When tolbachite (copper(II) chloride) is calculated with r²SCAN+rVV10, the elastic modulus c46 is -1.2 GPa. When p-type conduction in Rb₂Pt₃S₄ (Fmmm, #69) is calculated with HSE06 + SOC, the peak relaxation-time-normalized power factor at 300 K with S at least 100 μV K⁻¹ in absolute value is 4.1 ×10¹⁰ W/(m K² s). We ran r²SCAN + SOC on p-type conduction in antiperovskite Ba₃SnO (remark: The undoped crystal's own electrons and holes change the coefficient by 10 μV/K or more up to 10¹⁹ per cm³ at 300 K, up to 10²⁰ at 600 K and up to 10²⁰ at 900 K, and the second set's often at heavier doping and lower temperature too. Those values hang on the overlap, and on giving electrons and holes the same relaxation time. r2SCAN can close a real gap. HSE06 gives these bands a gap of 0.04 eV) and found that its Seebeck coefficient α for a doping density of 1e+18/cm³ at 300 K is 6 μV K⁻¹, its Seebeck coefficient α for a doping density of 1e+19/cm³ at 300 K is 72 μV K⁻¹, its Seebeck coefficient α for a doping density of 1e+20/cm³ at 300 K is 58 μV K⁻¹ and its Seebeck coefficient α for a doping density of 1e+21/cm³ at 300 K is 39 μV K⁻¹. We ran DFT-PBEsol on HfZr₃V₄N₄ (I4mm, #107) and found that its density of electronic states g(E) within roughly 0.4 eV on either side of the Fermi level is 0.467 states/eV per atom, its G_Hill is 141.7 GPa, its isotropic Young's modulus in the Voigt–Reuss–Hill (VRH) scheme is 354.4 GPa, its C11 is 482.2 GPa, its C12 is 100.9 GPa and its C13 is 127.6 GPa. We ran DFT (r2SCAN) on a (110)-oriented surface of NdMgSn (I4/mmm, #139) (terminated by NdSn over Mg) and found that its E_vac − E_F is 3.81 eV. When Er4Pt9Al24 (P-1) is calculated with DFT (r2SCAN), the elastic modulus c44 is 82.2 GPa, the elastic modulus c55 is 81.7 GPa, the elastic modulus c66 is 86.2 GPa, the elastic modulus c14 is 1.5 GPa, the elastic modulus c15 is -0.2 GPa and the elastic modulus c16 is 1.1 GPa. We ran r²SCAN with HSE06 band edges on an Al-for-Mg substitution (AlMg) in Mg₂ZnN₂ (I4/mmm, #139) (in equilibrium with the phases into which the crystal would decompose) (remark: further charges may be stable) and found that its defect formation energy at the valence band maximum (q = +1) is -0.08 eV and its defect formation energy at the valence band maximum (q = 0) is 1.21 eV. When zinc diarsenide (P-3m1, #164) is calculated with HISS+SOC, the calculated energy band gap is 0.00 eV. When ZnAs2 (P21/c) is measured, the band gap is 0.92 eV. When La2Nb2O5S2 (I4/mmm) is calculated with DFT (r2SCAN), the Nb quadrupolar coupling magnitude is 30.0 MHz, the highest ν_NQR(Nb) is 4.99 MHz, the S-site V_zz is 1.54 ×10²¹ V/m², the S-site field-gradient asymmetry parameter is 0.00, the S quadrupolar coupling magnitude is 2.58 MHz and the highest ν_NQR(S) is 1.29 MHz. We ran PET-OMAD-S (machine-learned potential) on K₄TeSe (P4/mmm, #123) (on the lattice of Rb4TeSe) and found that its minimum optical phonon frequency ω_min at the Γ point (imaginary modes negative) is 55.42 1/cm. When HfPtIn (P-62m, #189) is calculated with DFT (r2SCAN), the shear modulus is 69.6 GPa, the modulus of elasticity is 183 GPa, the transverse contraction ratio is 0.31, the D_calc is 14.1 g/cm3, the incompressibility K is 159 GPa and the A^U is 0.31. When Ti₄C₂SbS (P-6m2, #187) is calculated with DFT (r2SCAN), the real permittivity ε′ at 633 nm is -3.2 and the Im(ε) at 633 nm is 19. When Zn3AsP (I41/acd) is calculated with r²SCAN+rVV10, the formation energy per atom is -0.22 eV atom⁻¹. We ran spin-polarised G0W0 from r²SCAN on Mn₃Nb₆O₁₁ (P-3m1, #164) (start: r²SCAN) and found that its E(lowest empty d) − E_CBM (G0W0, r2SCAN starting point) is 0.00 eV. When LaNiAg (Cmcm, #63) is calculated with DFT (r2SCAN), the shear modulus is 22.8 GPa, the modulus of elasticity is 61.5 GPa, the transverse contraction ratio is 0.35, the D_calc is 7.96 g/cm3, the incompressibility K is 67.4 GPa and the A^U is 0.29. We ran DFT (r2SCAN) on the (110) surface of Ca4BiPO (I4mm) (ending in half a plane of Ca over Ca2BiPO, from the bulk band edges) and found that its E_vac − E_VBM is 2.62 eV. When SrZrIr₂Al (I-4m2, #119) is calculated with DFT (r2SCAN), the Zr 4d PDOS per atom integrated over occupied states is 3.1, the barycentre of the filled part of the Zr 4d band referenced to the Fermi energy is -2.72 eV, the Ir 5d PDOS per atom integrated over occupied states is 8.2, the barycentre of the filled part of the Ir 5d band referenced to the Fermi energy is -2.86 eV, the Al 3p PDOS per atom integrated over occupied states is 2.2 and the barycentre of the filled part of the Al 3p band referenced to the Fermi energy is -3.27 eV. We ran DFT (r2SCAN) on KLuP₂S₆ (P-1, #2) and found that its hole effective mass at 2° from the c* axis is 1.3 m_0, its hole effective mass at 12° from the a axis is 1.6 m_0 and its m_h* (13° from b) is 9.3 m_0. We ran r²SCAN+rVV10 on HgCdTe₂ (I-42d, #122) and found that its average on-site force constant of Hg is 62 N/m, its average on-site force constant of Cd is 75 N/m and its average on-site force constant of Te is 104 N/m. We ran r²SCAN+U on TlNiAlF₆ (P312, #149) and found that its m_e* (DOS) is 6.5 m_0, its conduction band effective density of states N_c at 300 K is 4.1e+20 cm^-3, its energy difference from the first conduction band to the next with the same spin is 0.02 eV, its ΔE from CBM to opposite-spin CBM is 0.58 eV, its effective mass of a hole (m*_h) is 1.6 m_0 and its hole density-of-states effective mass is 1.6 m_0. When Ba₄NiO₆ (R-3c, #167) is calculated with r²SCAN+U (remark: without LO-TO splitting), the highest-frequency Γ mode without LO–TO splitting is 487 1/cm. We ran hybrid DFT (HSE06) on interstitial H in HfTiO4 (P-1) (remark: further charges may be stable) and found that its (+/0) level relative to the valence band maximum is 3.85 eV and its (+/0) level's depth below the conduction band minimum is 1.11 eV. When HfZr3Sn2As2 (P3m1) is calculated with optB88-vdW (remark: doubtful: it includes the strain energy of another functional's geometry), the formation energy per atom is -0.72 eV atom⁻¹. When Na₂Zr(OH)₆ (P-3, #147) is calculated with r²SCAN+rVV10, the magnetization M is 0.00 μ_B/atom.